DFT results

We ran HSE12s on Ta2MoN3 in R32 and found that its unit cell volume (hexagonal axes) is 186.2 Å³ and its number of atoms in the cell is 18. We ran MACE-MPA-0 (machine-learned potential) on MgHg2ZnO4 in Cm and found that its unit cell volume is 240.9 Å³ and its number of formula units Z is 2. We ran DFT (r2SCAN) on Hf2Se in P6_3/mmc, #194 and found that its unit cell volume (Z = 2) is 125.3 Å³. We ran DFT (r2SCAN) on Ba2SrFe3O9 in P-3m1, #164 and found that its unit-cell volume (15 atoms) is 178.5 Å³. We ran PET-MAD-S 1.6 (machine-learned potential) on Ba2SrWSe6 in C2/m, #12 and found that its unit cell volume is 604.8 Å³, its number of formula units Z is 2 and its volume per atom is 30.24 Å³. When CdZr3O in Cmcm is calculated with r2SCAN+D3(BJ)-ATM, the volume of the conventional unit cell is 361.0 Å³, the number of formula units Z is 4 and the volume per atom is 18.05 Å³. We ran DFT (PBEsol) on BaMnNiP2 in I-4m2, #119 and found that its unit cell volume is 174.9 Å³ and its number of atoms in the cell is 10. We ran SevenNet-0 (machine-learned potential) on TaRuNiAl in P4mm, #99 (remark: doubtful: it relaxed to a cell whose proportions differ from the given one's by over 8%) and found that its unit-cell volume (4 atoms) is 57.45 Å³. When ScTaO4 in C2/m, #12 is calculated with DFT (PBEsol), the unit cell volume (Z = 4) is 325.9 Å³. When C2H10Ga2Ge4N2O12 in P-1 is calculated with r2SCAN+rVV10, the unit-cell volume is 323.5 Å³ and the number of atoms in the cell is 32. We ran BLYP on SrZrO3 in Pmc2_1, #26 and found that its unit cell volume is 147.4 Å³ and its number of formula units Z is 2. We ran DFT (r2SCAN) on LiAlSi2N4 in Pmn2_1, #31 and found that its volume of the conventional unit cell is 154.4 Å³ and its number of atoms in the cell is 16. We ran DFT (LDA) on Ta2Co in I4/mcm, #140 and found that its unit cell volume is 176.9 Å³ and its number of formula units Z is 4. When SnS3 in P21/m is calculated with r2SCAN+rVV10, the unit cell volume is 521.6 Å³ and the number of atoms in the cell is 16. When TiCuSb in I4/mmm, #139 is calculated with DFT (r2SCAN), the unit cell volume is 206.9 Å³, the number of formula units Z is 4 and the volume per atom is 17.24 Å³. When γ-BaAlF5 is calculated with DFT (r2SCAN), the conventional cell volume is 375.2 Å³ and the number of formula units Z is 4. When TiHfPtSe6 in P312, #149 is calculated with vdW-DF2, the volume of the unit cell is 237.4 Å³, the number of formula units Z is 1 and the volume per atom is 26.38 Å³. When Cs2RbAgF6 in Fm-3m, #225 is calculated with PBE+D4, the unit cell volume (Z = 4) is 866.6 Å³. When GeBiSbSe4 in R3m is calculated with rev-vdW-DF2, the conventional cell volume (hexagonal axes, Z = 3) is 558.0 Å³ and the volume per atom is 26.57 Å³. When Sr3Sc2Ge3O12 in Ia-3d, #230 is calculated with DFT (r2SCAN), the conventional cell volume is 2102 Å³, the number of atoms in the cell is 160 and the volume per atom is 13.14 Å³. We ran DFT (r2SCAN) on Ca5Te4S in Immm, #71 and found that its cell volume is 611.0 Å³ and its number of formula units Z is 2. When RbAgB2Br8 in R-3 is calculated with r2SCAN+rVV10, the volume of the conventional unit cell (hexagonal axes, Z = 3) is 976.0 Å³. When InGaAl8As4Bi6 in Pm, #6 is calculated with DFT (PBEsol), the conventional cell volume (20 atoms) is 572.7 Å³ and the volume per atom is 28.63 Å³. We ran rVV10 on SbTe2 in C2/m and found that its cell volume is 849.4 Å³ and its number of formula units Z is 8. When MoWO5 in I4mm is calculated with PET-OMat-S (machine-learned potential), the unit cell volume is 261.5 Å³ and the number of atoms in the cell is 14. We ran r2SCAN+rVV10 on Cs2GaAcI6 in C2/m, #12 and found that its conventional cell volume (20 atoms) is 983.2 Å³. We ran DFT (PBE) on CdPtH6 in R-3, #148 and found that its cell volume V (hexagonal axes) is 230.0 Å³ and its number of formula units Z is 3. When K2Cr3Te6 in C2/m, #12 is calculated with r2SCAN+rVV10, the unit cell volume (Z = 2) is 671.0 Å³ and the volume per atom is 30.50 Å³. When W2Si in I4/mcm, #140 is calculated with DFT (r2SCAN), the unit cell volume (12 atoms) is 172.9 Å³. When BaCd2AgGe in I4mm, #107 is calculated with DFT (PBEsol), the cell volume (Z = 2) is 244.3 Å³. When kagome FeGe is calculated with BLYP, the unit cell volume is 91.38 Å³ and the number of atoms in the cell is 6. We ran DFT (r2SCAN) on SrCdZnF6 in Aea2, #41 and found that its volume of the conventional unit cell is 491.0 Å³ and its number of formula units Z is 4.